Cs₂F₆Po (P-3m1) was studied in r2SCAN shifted to the HSE06 gap, where its n_∞ equals 1.60, its electronic dielectric constant equals 2.58, its refractive index at 589 nm equals 1.62, its zero-frequency electronic birefringence Δn(0) equals 0.022, its optical anisotropy Δn (589 nm) equals 0.021 and its Abbe number (ν_d) equals 46.